{"formula": "tungsten diselenide", "sg": "P63/mmc", "case": "Os replacing W", "xc": "the study of a defect in HSE06 (with r2SCAN+rVV10's lattice and size correction)", "donor ionisation energy EC − ED calculated with HSE06 [eV]": 0.97, "min(ET − EV, EC − ET) for the deepest defect level in HSE06 [eV]": 0.55}
{"formula": "2H-tungsten disulfide", "sg": "P63/mmc", "case": "interstitial Cu atom", "xc": "a hydrogen-like model (on r2SCAN+rVV10's band mass)", "remark": "a hydrogen-like estimate", "donor ionisation energy EC − ED calculated with HSE06 [eV]": 0.08, "min(ET − EV, EC − ET) for the deepest defect level in HSE06 [eV]": 0.08}
{"formula": "Tm2TiO5", "sg": "Pnma", "case": "interstitial Ag", "xc": "the study of a defect in HSE06 (with r2SCAN's lattice and size correction)", "remark": "4f levels left out", "donor ionisation energy EC − ED calculated with HSE06 [eV]": 1.11, "defect acceptor ionization energy EA − EV calculated with HSE06 [eV]": 4.16, "min(ET − EV, EC − ET) for the deepest defect level in HSE06 [eV]": 1.11}